Simulation summary

La2LuSi2 (space group #127)
functional: DFT-r2SCAN
unscreened plasma energy of the conduction electrons: 2.34 eV
lowest plasmon energy: 13.39 eV
solar absorptivity of the opaque material: 49 %
T_lum (film thickness 10 nm): 25 %
hyperbolic bandwidth: 0.00 eV
average interband dielectric loss factor ε″ over the 800–2500 nm band: 24

Sr2Pd4InGe3 (space group P-4m2)
functional: DFT-r2SCAN
perceptual lightness L*: 86
a*: -4
b*: 17
C* value in CIELAB color space: 17

WPt2 (space group I4/mmm), on the lattice of TaPt2
functional: DFT-HSE06
density of electronic states g(E) within roughly 0.2 eV on either side of the Fermi level: 0.271 states/eV per atom
mean magnitude of the group velocity on the Fermi surface: 2.994 10⁵ m/s

molybdenum diphosphide (space group #36), -2% biaxial strain in the (100) plane
functional: DFT-HSE06
density of electronic states g(E) within roughly 0.2 eV on either side of the Fermi level: 0.134 states/eV per atom
strain energy: 16.64 meV per atom
half-trace of the in-plane stress tensor (compression negative): -9.568 GPa

TaRu3 (space group #166)
functional: DFT-r2SCAN
shear modulus: 113 GPa
Young modulus: 302 GPa
Poisson ratio (ν): 0.33
mass density: 13.8 g/cm^3
bulk modulus (K): 297 GPa
universal elastic anisotropy (A_U): 0.29

BaSrFe2C6 (space group #225), on the lattice of BaSrFe2O6
functional: PBEsol+SOC
density of electronic states g(E) within roughly 0.2 eV on either side of the Fermi level: 0.896 states/eV per atom
maximum spin magnetic moment on a single atom: 0.800 Bohr magnetons
maximum absolute local orbital moment: 0.003 Bohr magnetons

In2AlCrO6 (space group R3)
functional: r2SCAN+U
hole effective mass m_h* in the (001) plane: 3.5 mₑ
hole effective mass along the c axis: 3.4 mₑ

C16H16O2S (space group P-1)
functional: r2SCAN+rVV10 shifted to the HSE06 gap
optical absorption edge at 1 μm⁻¹ (direct transitions only): 3.49 eV
calculated absorption threshold measured from the band-gap energy: 0.06 eV
optical absorption edge at 10 μm⁻¹ (direct transitions only): 3.50 eV
α_dir(589 nm): 0.00 per μm
theoretical maximum power conversion efficiency of a 0.5 μm thick solar cell from direct absorption: 1.2 %

Ti3CoIr2 (space group #123)
functional: DFT-r2SCAN
ΔH_f: -0.8 eV/atom

(10-11) GdFe4B surface (space group #191), outermost layer Fe, subsurface Fe and 2 Fe
functional: DFT-r2SCAN
vacuum work function: 4.2 eV

MnPdSi (space group #62)
functional: r2SCAN + SOC
magnetocrystalline anisotropy K: 0.22 MJ/m³
magnetocrystalline anisotropy (MCA): 0.058 meV per magnetic atom
μ₀H_a: 0.62 T
magnetic hardness parameter: 0.59
theoretical maximum energy product: 159 kJ/m³
spin magnetization μ₀M: 0.89 T

Ag6Cd3Sb4Se9S3 (space group #146)
functional: r2SCANh
net spin moment: 0.0 μ_B/atom